First-principles data

formula & symmetry & functional & result \\
\hline
Rh₂Gd & Fd3̄m & r2SCAN+rVV10 & spin moment per Gd atom 7.12 Bohr magnetons \\
Ru₂Gd & P6₃/mmc & PBE0 & spin moment per Gd atom 7.26 Bohr magnetons; spin moment per Ru atom 1.06 Bohr magnetons \\
Gd₂Ba₃P₄S₁₆ & Pbcn & r2SCAN+rVV10 & spin moment per Gd atom 6.97 Bohr magnetons \\